optB86b-vdW gives HfAu (P4/nmm, No. 129) a density of Hf d states at the Fermi level of 0.62 per eV per Hf atom.